DFT results

Q: What does r2SCAN meta-GGA give for Ca3Fe2Te2O12 (I41/acd)?
A: The cell volume is 2011 Å³ and the number of atoms in the cell is 152.

Task: estimate the r2SCAN meta-GGA result for PdAgZn2 (Fm-3m).
Answer: unit-cell volume (16 atoms) 234.4 Å³

Task: estimate the DFT (PBEsol) result for tetragonal Hf5Fe4Pd (P4/mmm).
Answer: volume of the unit cell (10 atoms) 154.2 Å³

Task: estimate the DFT (PBEsol) result for rhombohedral Zn2InGa3O8 (R-3m).
Answer: unit-cell volume (hexagonal axes) 459.2 Å³ and number of formula units Z 3